compound & space group & method & magnetic moment [μB per atom] \\
\hline
Al$_{2}$Si$_{2}$O$_{7}$ & C2/c & r²SCAN+rVV10 & 0.00 \\